When tetragonal Gd2O2Te (space group I4/mmm) is calculated with harmonic phonons (r²SCAN, with PBEsol's Born charges), the ratio of the lowest phonon gap's upper edge to its lower (1 if there is no gap) by r2SCAN is 1.59, the zero-point energy by r2SCAN is 43.5 meV per atom, the vibrational entropy at 298 K by r2SCAN is 153.5 J/(mol K) and the harmonic heat capacity at 298 K by r2SCAN is 108.5 J/(mol K). We ran r²SCAN, harmonic on triclinic AlPO4 (space group P-1) and found that its ratio of the lowest phonon gap's upper edge to its lower (1 if there is no gap) by r2SCAN is 1.17, its zero-point energy by r2SCAN is 103.7 meV per atom and its vibrational entropy at 298 K by r2SCAN is 75.6 J/(mol K). Experimentally, AlPO4 (phase not stated) has a standard entropy of 21.7 cal/(mol K) (298 K). When hexagonal Tb3Al (space group P63/mmc) is calculated with r²SCAN, harmonic, the ratio of the lowest phonon gap's upper edge to its lower (1 if there is no gap) by r2SCAN is 1.33, the zero-point energy by r2SCAN is 20.9 meV per atom and the vibrational entropy at 298 K by r2SCAN is 177.6 J/(mol K). We ran r²SCAN, harmonic on CaB2C14 (space group Fmm2) and found that its ratio of the lowest phonon gap's upper edge to its lower (1 if there is no gap) by r2SCAN is 1, its zero-point energy by r2SCAN is 157.1 meV per atom and its vibrational entropy at 298 K by r2SCAN is 133 J/(mol K). When KPd2 (space group Fd-3m) is calculated with r²SCAN, harmonic, the ratio of the lowest phonon gap's upper edge to its lower (1 if there is no gap) by r2SCAN is 1, the zero-point energy by r2SCAN is 23.6 meV per atom and the vibrational entropy at 298 K by r2SCAN is 117.0 J/(mol K). We ran r²SCAN, harmonic on monoclinic PdSO4 (space group C2/c) and found that its ratio of the lowest phonon gap's upper edge to its lower (1 if there is no gap) by r2SCAN is 1.24, its zero-point energy by r2SCAN is 91.7 meV per atom and its vibrational entropy at 298 K by r2SCAN is 106.2 J/(mol K). When hexagonal Cr4GaAlC2 (space group P-6m2) is calculated with r²SCAN, harmonic, the ratio of the lowest phonon gap's upper edge to its lower (1 if there is no gap) by r2SCAN is 1.47, the zero-point energy by r2SCAN is 63.0 meV per atom and the vibrational entropy at 298 K by r2SCAN is 153.6 J/(mol K). When cubic MoSeCl (space group F-43m) is calculated with r²SCAN+rVV10, harmonic, the ratio of the lowest phonon gap's upper edge to its lower (1 if there is no gap) by r2SCAN is 1.15, the zero-point energy by r2SCAN is 38.8 meV per atom and the vibrational entropy at 298 K by r2SCAN is 85.5 J/(mol K). When tetragonal SrCu2SiTe4 (space group I-42m) (element: Cu) is calculated with r²SCAN+rVV10, harmonic, the ratio of the lowest phonon gap's upper edge to its lower (1 if there is no gap) by r2SCAN is 1.08, the zero-point energy by r2SCAN is 23.2 meV per atom, the vibrational entropy at 298 K by r2SCAN is 357.6 J/(mol K), the mean frequency of Cu's vibrations by r2SCAN is 86 cm⁻¹, the mean force constant of Cu by r2SCAN is 33 N/m and the root-mean-square displacement of Cu along one axis at 0 K by r2SCAN is 0.0628 Å. When LaMn4Si2 (space group Cmmm) is calculated with r²SCAN, harmonic, the ratio of the lowest phonon gap's upper edge to its lower (1 if there is no gap) by r2SCAN is 1.23, the zero-point energy by r2SCAN is 34.7 meV per atom and the vibrational entropy at 298 K by r2SCAN is 213.5 J/(mol K). We ran r²SCAN, harmonic on Li2TaNbO4 (space group P-6m2) and found that its ratio of the lowest phonon gap's upper edge to its lower (1 if there is no gap) by r2SCAN is 1, its zero-point energy by r2SCAN is 71.4 meV per atom and its vibrational entropy at 298 K by r2SCAN is 120.8 J/(mol K). When orthorhombic La2RuRh4B4 (space group Fmmm) is calculated with r²SCAN, harmonic, the ratio of the lowest phonon gap's upper edge to its lower (1 if there is no gap) by r2SCAN is 1.34, the zero-point energy by r2SCAN is 52.0 meV per atom and the vibrational entropy at 298 K by r2SCAN is 276 J/(mol K). We ran r²SCAN, harmonic on tetragonal ZrNbC2 (space group P4/nmm) and found that its ratio of the lowest phonon gap's upper edge to its lower (1 if there is no gap) by r2SCAN is 1.33, its zero-point energy by r2SCAN is 68.2 meV per atom and its vibrational entropy at 298 K by r2SCAN is 73.6 J/(mol K). When tetragonal TiV2N (space group P4/nmm) is calculated with r²SCAN, harmonic, the ratio of the lowest phonon gap's upper edge to its lower (1 if there is no gap) by r2SCAN is 1.44, the zero-point energy by r2SCAN is 58.6 meV per atom and the vibrational entropy at 298 K by r2SCAN is 80.0 J/(mol K). When PbLa3O6 (space group R-3) (element: Pb) is calculated with r²SCAN, harmonic, the ratio of the lowest phonon gap's upper edge to its lower (1 if there is no gap) by r2SCAN is 1.03, the zero-point energy by r2SCAN is 46.2 meV per atom, the vibrational entropy at 298 K by r2SCAN is 270 J/(mol K), the mean frequency of Pb's vibrations by r2SCAN is 104 cm⁻¹, the mean force constant of Pb by r2SCAN is 201 N/m and the root-mean-square displacement of Pb along one axis at 0 K by r2SCAN is 0.033 Å. When orthorhombic Gd3AlO6 (space group Cmc21) is calculated with harmonic phonons (r²SCAN, with PBEsol's Born charges), the ratio of the lowest phonon gap's upper edge to its lower (1 if there is no gap) by r2SCAN is 1.04, the zero-point energy by r2SCAN is 63.5 meV per atom, the vibrational entropy at 298 K by r2SCAN is 207 J/(mol K) and the harmonic heat capacity at 298 K by r2SCAN is 194 J/(mol K). We ran r²SCAN, harmonic on monoclinic Y4SeS5 (space group C2/m) and found that its ratio of the lowest phonon gap's upper edge to its lower (1 if there is no gap) by r2SCAN is 1, its zero-point energy by r2SCAN is 34.0 meV per atom and its vibrational entropy at 298 K by r2SCAN is 319 J/(mol K). When Y3W2SbO12 (space group P2) is calculated with r²SCAN, harmonic, the ratio of the lowest phonon gap's upper edge to its lower (1 if there is no gap) by r2SCAN is 1.04, the zero-point energy by r2SCAN is 65.2 meV per atom and the vibrational entropy at 298 K by r2SCAN is 365 J/(mol K). We ran r²SCAN, harmonic on B20 RuGe (element: Ge) and found that its ratio of the lowest phonon gap's upper edge to its lower (1 if there is no gap) by r2SCAN is 1, its zero-point energy by r2SCAN is 35.9 meV per atom, its vibrational entropy at 298 K by r2SCAN is 58.8 J/(mol K), its mean frequency of Ge's vibrations by r2SCAN is 197 cm⁻¹, its mean force constant of Ge by r2SCAN is 187 N/m and its root-mean-square displacement of Ge along one axis at 0 K by r2SCAN is 0.0372 Å. We ran r²SCAN, harmonic on hexagonal ZnTi4N3 (space group P63/mmc) and found that its ratio of the lowest phonon gap's upper edge to its lower (1 if there is no gap) by r2SCAN is 1.32, its zero-point energy by r2SCAN is 66.2 meV per atom and its vibrational entropy at 298 K by r2SCAN is 148.8 J/(mol K). We ran r²SCAN, harmonic on monoclinic K3BS3 (space group P21/c) and found that its ratio of the lowest phonon gap's upper edge to its lower (1 if there is no gap) by r2SCAN is 1.32, its zero-point energy by r2SCAN is 41.8 meV per atom and its vibrational entropy at 298 K by r2SCAN is 238.0 J/(mol K). We ran r²SCAN, harmonic on rhombohedral perovskite LaAlO3 and found that its ratio of the lowest phonon gap's upper edge to its lower (1 if there is no gap) by r2SCAN is 1.02, its zero-point energy by r2SCAN is 69.6 meV per atom and its vibrational entropy at 298 K by r2SCAN is 90.0 J/(mol K). We ran r²SCAN, harmonic on orthorhombic Sc4As3Se (space group Cmmm) and found that its ratio of the lowest phonon gap's upper edge to its lower (1 if there is no gap) by r2SCAN is 1, its zero-point energy by r2SCAN is 34.0 meV per atom and its vibrational entropy at 298 K by r2SCAN is 241.6 J/(mol K). When monoclinic Ga2AlAsSe3 (space group Cm) (element: Se) is calculated with r²SCAN, harmonic, the ratio of the lowest phonon gap's upper edge to its lower (1 if there is no gap) by r2SCAN is 1.14, the zero-point energy by r2SCAN is 33.9 meV per atom, the vibrational entropy at 298 K by r2SCAN is 235.2 J/(mol K), the mean frequency of Se's vibrations by r2SCAN is 145 cm⁻¹ and the mean force constant of Se by r2SCAN is 128 N/m.